At the PBE+D3(BJ) level, fluorite-type SrCl2 (Fm-3m) (+3% biaxial strain in the (001) plane, other dimensions held) (remark: without LO-TO splitting) shows a top optical phonon of 178 cm-1.